Simulation summary

Q: What does r²SCAN with spin–orbit coupling give for valence-band holes in Ga2GeO5 (space group Cmcm, orthorhombic)?
A: The S at carrier concentration 1e+18 cm⁻³ and T = 900 K is 814 μV/K, the S at carrier concentration 1e+19 cm⁻³ and T = 900 K is 615 μV/K, the S at carrier concentration 1e+20 cm⁻³ and T = 900 K is 418 μV/K and the S at carrier concentration 1e+21 cm⁻³ and T = 900 K is 226 μV/K.

Q: What does HSE06 with spin–orbit coupling give for conduction electrons in BaRh2Si9 (space group C2/c, monoclinic)?
A: The S at carrier concentration 1e+18 cm⁻³ and T = 900 K is 72 μV/K, the S at carrier concentration 1e+19 cm⁻³ and T = 900 K is 8 μV/K, the S at carrier concentration 1e+20 cm⁻³ and T = 900 K is -195 μV/K and the S at carrier concentration 1e+21 cm⁻³ and T = 900 K is -69 μV/K.

Task: estimate the HSE06 with spin–orbit coupling result for valence-band holes in Ba(BF4)F (space group Pmn2_1, orthorhombic) (remark: The holes are so heavy that they may hop rather than move in bands, which the calculation assumes).
Answer: S at carrier concentration 1e+18 cm⁻³ and T = 900 K 884 μV/K, S at carrier concentration 1e+19 cm⁻³ and T = 900 K 686 μV/K, S at carrier concentration 1e+20 cm⁻³ and T = 900 K 488 μV/K and S at carrier concentration 1e+21 cm⁻³ and T = 900 K 288 μV/K

Task: estimate the r²SCAN with spin–orbit coupling result for holes in MgZn3S4 (space group P-43m).
Answer: S at carrier concentration 1e+18 cm⁻³ and T = 900 K 765 μV/K, S at carrier concentration 1e+19 cm⁻³ and T = 900 K 567 μV/K, S at carrier concentration 1e+20 cm⁻³ and T = 900 K 370 μV/K and S at carrier concentration 1e+21 cm⁻³ and T = 900 K 183 μV/K

Q: What does HSE06 with spin–orbit coupling give for conduction electrons in Lu2Si2O7 (space group C2/m, monoclinic)?
A: The S at carrier concentration 1e+18 cm⁻³ and T = 900 K is -540 μV/K, the S at carrier concentration 1e+19 cm⁻³ and T = 900 K is -344 μV/K and the S at carrier concentration 1e+20 cm⁻³ and T = 900 K is -161 μV/K.

Task: estimate the r²SCAN with spin–orbit coupling result for conduction electrons in CaS3O10 (space group P2_1/c, monoclinic).
Answer: S at carrier concentration 1e+18 cm⁻³ and T = 900 K -646 μV/K, S at carrier concentration 1e+19 cm⁻³ and T = 900 K -448 μV/K, S at carrier concentration 1e+20 cm⁻³ and T = 900 K -252 μV/K and S at carrier concentration 1e+21 cm⁻³ and T = 900 K -74 μV/K

Q: What does r²SCAN with spin–orbit coupling give for conduction electrons in CaTi5O11 (space group Pnma, orthorhombic)?
A: The S at carrier concentration 1e+18 cm⁻³ and T = 900 K is -802 μV/K, the S at carrier concentration 1e+19 cm⁻³ and T = 900 K is -604 μV/K, the S at carrier concentration 1e+20 cm⁻³ and T = 900 K is -406 μV/K and the S at carrier concentration 1e+21 cm⁻³ and T = 900 K is -209 μV/K.

Q: What does HSE06 hybrid DFT give for valence-band holes in β-GeSe2?
A: The S at carrier concentration 1e+18 cm⁻³ and T = 900 K is 702 μV/K, the S at carrier concentration 1e+19 cm⁻³ and T = 900 K is 504 μV/K, the S at carrier concentration 1e+20 cm⁻³ and T = 900 K is 306 μV/K and the S at carrier concentration 1e+21 cm⁻³ and T = 900 K is 114 μV/K.

Q: What does HSE06 with spin–orbit coupling give for holes in Zn2SeS (space group P3m1)?
A: The S at carrier concentration 1e+18 cm⁻³ and T = 900 K is 640 μV/K, the S at carrier concentration 1e+19 cm⁻³ and T = 900 K is 444 μV/K, the S at carrier concentration 1e+20 cm⁻³ and T = 900 K is 259 μV/K and the S at carrier concentration 1e+21 cm⁻³ and T = 900 K is 116 μV/K.

Task: estimate the HSE06 with spin–orbit coupling result for conduction electrons in Ba5SrO6 (space group C2/m, monoclinic).
Answer: S at carrier concentration 1e+18 cm⁻³ and T = 900 K -654 μV/K, S at carrier concentration 1e+19 cm⁻³ and T = 900 K -456 μV/K, S at carrier concentration 1e+20 cm⁻³ and T = 900 K -261 μV/K and S at carrier concentration 1e+21 cm⁻³ and T = 900 K -91 μV/K

Q: What does HSE06 with spin–orbit coupling give for conduction electrons in Mg3TiO2(BO3)2 (space group Pmc2_1, orthorhombic)?
A: The S at carrier concentration 1e+18 cm⁻³ and T = 900 K is -774 μV/K, the S at carrier concentration 1e+19 cm⁻³ and T = 900 K is -576 μV/K, the S at carrier concentration 1e+20 cm⁻³ and T = 900 K is -378 μV/K and the S at carrier concentration 1e+21 cm⁻³ and T = 900 K is -177 μV/K.

Q: What does r²SCAN with spin–orbit coupling give for conduction electrons in LaYO2Se (space group P2_1/m, monoclinic)?
A: The S at carrier concentration 1e+18 cm⁻³ and T = 900 K is -709 μV/K, the S at carrier concentration 1e+19 cm⁻³ and T = 900 K is -511 μV/K, the S at carrier concentration 1e+20 cm⁻³ and T = 900 K is -316 μV/K and the S at carrier concentration 1e+21 cm⁻³ and T = 900 K is -142 μV/K.

Q: What does r²SCAN with spin–orbit coupling give for conduction electrons in ordered Mg0.75Cd0.25Te (space group P-43m, cubic)?
A: The S at carrier concentration 1e+18 cm⁻³ and T = 900 K is -460 μV/K, the S at carrier concentration 1e+19 cm⁻³ and T = 900 K is -271 μV/K and the S at carrier concentration 1e+20 cm⁻³ and T = 900 K is -129 μV/K.

Task: estimate the HSE06 with spin–orbit coupling result for valence-band holes in Pb2(HF2)(PF6)F2 (space group P-1, triclinic).
Answer: S at carrier concentration 1e+18 cm⁻³ and T = 900 K 779 μV/K, S at carrier concentration 1e+19 cm⁻³ and T = 900 K 581 μV/K, S at carrier concentration 1e+20 cm⁻³ and T = 900 K 383 μV/K and S at carrier concentration 1e+21 cm⁻³ and T = 900 K 186 μV/K

Task: estimate the HSE06 with spin–orbit coupling result for valence-band holes in Sr2SiO4 (space group Fddd, orthorhombic).
Answer: S at carrier concentration 1e+18 cm⁻³ and T = 900 K 807 μV/K, S at carrier concentration 1e+19 cm⁻³ and T = 900 K 609 μV/K, S at carrier concentration 1e+20 cm⁻³ and T = 900 K 410 μV/K and S at carrier concentration 1e+21 cm⁻³ and T = 900 K 213 μV/K

Task: estimate the HSE06 with spin–orbit coupling result for conduction electrons in Ag2W2O7 (space group P-1, triclinic).
Answer: S at carrier concentration 1e+18 cm⁻³ and T = 900 K -731 μV/K, S at carrier concentration 1e+19 cm⁻³ and T = 900 K -533 μV/K, S at carrier concentration 1e+20 cm⁻³ and T = 900 K -334 μV/K and S at carrier concentration 1e+21 cm⁻³ and T = 900 K -135 μV/K